Computed values

Q: What does DFT-r2SCAN give for Y$_4$AsS$_3$ [I4/mmm]?
A: The shear modulus is 54.5 GPa, the tensile modulus is 137 GPa, the Poisson's ratio (μ) is 0.26, the ρ is 4.96 g/cm3, the bulk modulus is 94.0 GPa and the elastic anisotropy index Aᵁ is 1.4.

Q: What does DFT-r2SCAN give for ZrCu$_5$ [F-43m]?
A: The Fermi-level DOS projected onto Zr 4d orbitals (per eV per Zr atom) is 1.16 and the Fermi-level DOS projected onto Cu 3d orbitals (per eV per Cu atom) is 0.15.

Task: estimate the r2SCAN+rVV10 result for a film of hexagonal Sc$_2$O$_2$S(0001) on tetragonal Cu$_2$ZnSiTe$_4$(001).
Answer: work of separation per unit area 0.44 J m-2, minimum distance across the interface d$_{min}$ 1.99 angstrom and interface dipole (ID) -0.77 eV

Q: What does DFT-r2SCAN give for the 155Gd Mössbauer spectrum of Gd2Zr2O7 [Fd-3m]?
A: The Gd isomer shift relative to the SmPd$_3$ source is 0.62 mm/s, the quadrupolar coupling constant at the Gd nucleus is -8.63 mm/s, the Gd-site V$_{zz}$ is -19.6 ×10²¹ V/m² and the EFG asymmetry (Gd) is 0.00.